r²SCAN+rVV10 gives CuIn2LiTe4 (I-4, No. 82) a net magnetic moment μ of 0.00 μB/atom.
r²SCANh gives Th2SbON (I-4m2) a net magnetic moment μ of 0.00 μB/atom.
PBE gives As2La3LiTe3 (P6_3/mcm, No. 193) a net magnetic moment μ of 0.00 μB/atom.
r²SCAN+rVV10 gives HfTe (P4/nmm, No. 129) a net magnetic moment μ of 0.00 μB/atom.
r²SCAN+rVV10 gives Ba2ScAlTe4Se (Cmc21) a net magnetic moment μ of 0.00 μB/atom.
r²SCAN+rVV10 gives HLuO2 (P2_1/m, No. 11) a net magnetic moment μ of 0.00 μB/atom.
r2SCAN gives H2MgO2Sr2 (I4/mmm, No. 139) a net magnetic moment μ of 0.00 μB/atom.
PBEsol predicts that Be2CoPt (Fm-3m, No. 225) has a net magnetic moment μ of 0.00 μB/atom.